First-principles data

KNpVCl6 (P-31c)
functional: r2SCAN+U+rVV10
magnetic moment: 0.00 μB per atom

Y6CoI10 (P-1)
functional: r2SCAN+rVV10
heat of formation: -1.38 eV per atom

CaAg2S2 (P-3m1)
functional: r2SCAN with spin–orbit coupling
energy separation of the spin-split valence bands: 0.00 meV
VB spin-splitting coefficient α: 0.00 eV Å
spin-splitting energy ΔE (CB): 0.00 meV
spin-splitting parameter α of the conduction band: 0.00 eV Å

Pu3AsO3 (R-3)
functional: r2SCAN
DOS at EF with SOC: 0.87 per eV per atom

Fe2CoPd3 (P2/m)
functional: EAM (force field)
bulk modulus B: 183 GPa

ordered Mg0.5Cd0.5O (R-3m), point defect In_Cd
functional: HSE06
E(+/0) - E_VBM: 2.92 eV
E_CBM - E(+/0): 0.02 eV

ordered Sc0.5Al0.5N (P3m1), +1% (11-20) biaxial strain
functional: PBEsol
strain energy: 1.701 meV/atom
mean in-plane normal stress in the tension-positive convention: 2.393 GPa

CuSc2AlO5 (P3m1)
functional: r2SCAN+rVV10
V/N: 11.4 Å³ per atom

Cu3V4O12 (Im-3)
functional: r2SCAN+U
PDOS(EF) of copper 3d orbitals per eV per atom of Cu: 0.22
PDOS(EF) of vanadium 3d orbitals per eV per atom of V: 0.68
PDOS(EF) of oxygen 2p orbitals per eV per atom of O: 0.046

Rb2SnBi (Pbcm)
functional: r2SCAN+rVV10
heat of formation: -0.46 eV per atom

K2Y4(CN2)7 (C2/m)
functional: r2SCAN
calculated density: 3.21 g cm⁻³
formation energy with respect to competing phases: 46 meV/atom
E_coh: 5.99 eV per atom

MgH4C4O6 (I222)
functional: HSE06
electronic dielectric constant: 2.48
refractive index n: 1.58
birefringence δ: 0.056
below-bandgap Fresnel reflectance: 0.050
clamped-ion polarisability: 10.5 Å³ per formula unit

CaPt (P6_3/mmc)
functional: r2SCAN
DOS at EF with SOC: 0.34 per eV per atom
binding energy per atom relative to free atoms (SOC included): 4.53 eV per atom

ScSF (Pnma)
functional: DD-r2SCANH
calculated minimum vertical band gap: 3.755 eV

CaNiIr2Ga4 (R-3m)
functional: r2SCAN
absorptive part of the interband relative permittivity at 3 eV: 9.9
absorptive part of the interband relative permittivity at 5 eV: 5.9

Sr2Pt4AuSi3 (P-4m2)
functional: r2SCAN
average Sr Bader charge: 1.44 e
average Pt Bader charge: -1.25 e
average Au Bader charge: -0.40 e
average Si Bader charge: 0.85 e